Computed values

At the HSE03 level, ordered SnS₀.₂₅Te₀.₇₅ (space group C2/m) shows a conventional cell volume (16 atoms) of 481.1 Å³ and a volume per atom of 30.07 Å³.

According to DFT (PBEsol), WO₃ (space group P4̄2₁m) has a conventional cell volume of 222.4 Å³ and a number of formula units Z of 4.

At the DFT (r2SCAN) level, Mn₅Ge₃ (space group I4/mcm) shows a conventional cell volume of 470.1 Å³ and a number of atoms in the cell of 32.

At the DFT (PBEsol) level, ZrTiAg (space group P4/mmm) shows a conventional cell volume of 111.5 Å³ and a number of atoms in the cell of 6.

According to DFT (r2SCAN), Mg₄GaBi₂ (space group P1) has a conventional cell volume (14 atoms) of 344.8 Å³.

At the DFT (PBEsol) level, TaCuAl2 (space group I4/mmm) shows a conventional cell volume (Z = 2) of 121.1 Å³ and a volume per atom of 15.13 Å³.

According to DFT (r2SCAN), BaSrTi₂O₆ (space group R3m) has a conventional cell volume (hexagonal axes, 30 atoms) of 374.7 Å³ and a volume per atom of 12.49 Å³.

At the DFT (LDA) level, MgMoSe₄ (space group C2/c) shows a conventional cell volume of 553.6 Å³ and a number of formula units Z of 4.